Crystal & Symmetry & Case & Method & Remark & Result \\
\hline
monoclinic HfO$_{2}$ & - & Ca$_{Hf}$–Y$_{Hf}$ complex & HSE06 hybrid DFT & the host may rearrange around Ca_Hf–Y_Hf(0); shallow levels aren't counted & highest stable charge 0 e \\
La$_{4}$N$_{2}$Se$_{3}$ & C2/c, #15 & holes & r2SCAN + SOC & - & Seebeck coefficient at 900 K (doping 1e+18 per cm³) 790 μV/K; Seebeck coefficient at 900 K (doping 1e+19 per cm³) 592 μV/K; Seebeck coefficient at 900 K (doping 1e+20 per cm³) 394 μV/K; Seebeck coefficient at 900 K (doping 1e+21 per cm³) 198 μV/K \\
Hf2ZrRh & P4/mmm & - & r2SCAN meta-GGA & - & elastic constant (C11) 202 GPa; elastic constant (C12) 112 GPa; elastic constant (C13) 93.0 GPa; elastic constant (C33) 173 GPa; elastic constant (C44) 69.6 GPa; elastic constant (C66) 45.5 GPa \\
yttrium aluminum nitride (Y$_{4}$AlN$_{3}$) & P6$_{3}$/mmc, #194 & - & G0W0 from r2SCAN & - & lifetime of electrons at 2 eV by G0W0 5.1 fs; inelastic mean free path of electrons at 2 eV by G0W0 1.9 nm; inelastic mean free path of electrons at 5 eV by G0W0 0.7 nm \\
barium gold antimonide (Ba$_{2}$Au$_{3}$Sb) & Fmmm, #69 & - & r2SCAN meta-GGA & - & mean Bader charge (Ba) 1.38 e; mean Bader charge (Au) -0.72 e; mean Bader charge (Sb) -0.59 e \\
Zn$_{2}$TeSe & P$\bar{4}$m2, #115 & electrons & HSE06 + SOC & - & highest power factor over relaxation time (with a coefficient of at least 100 microvolt per K, 600 K) 4.0 ×10¹⁰ W/(m K² s); highest power factor over relaxation time (with a coefficient of at least 100 microvolt per K, 900 K) 7.9 ×10¹⁰ W/(m K² s) \\
yttrium aluminum nitride (YAl$_{3}$N$_{4}$) & Cm, #8 & 600 K & r2SCAN meta-GGA & - & median free path (heat carriers) 22 nm; median speed (heat carriers) 3.9 km/s; median lifetime (heat carriers) 5.7 ps \\
Ba3ThZr2O9 & P-3m1 & - & r2SCAN meta-GGA & - & nearest neighbours (Zr–O) 2.08 Å; nearest neighbours (Th–O) 2.28 Å; nearest neighbours (Ba–O) 2.96 Å \\
MnBi(10$\bar{1}$0) on Ni(110) & - & - & r2SCAN+rVV10 & - & work of separation 2.83 J/m²; shortest distance across 2.42 Å; contact potential 0.09 eV \\
iron aluminum silicide (FeAlSi) & I4mm, #107 & - & r2SCAN meta-GGA & - & unscreened plasma energy of free electrons 3.10 eV; least unscreened plasma energy over polarisations 1.46 eV; lowest plasmon 20.84 eV; sunlight absorbed by an opaque piece 55 %; daylight through a 10 nm film 26 %; width of hyperbolic range 0.10 eV \\
B2 RuAl & Pm$\bar{3}$m, #221 & dilute Fe solute & r2SCAN meta-GGA & it replaces Al & heat of solution at saturation 0.15 eV; change of volume -0.9 Å³ per solute atom; solute moment 2.9 μB \\
Ti-V-W compound TiV$_{4}$W & F$\bar{4}$3m, #216 & (001) plane strained biaxially by +2%, remaining dimensions unchanged & r2SCAN meta-GGA & - & mean distance to the nearest neighbour 2.632 Å; shortest distance from Ti to its first shell of neighbours 2.934 Å; longest distance from Ti to its first shell of neighbours 3.071 Å \\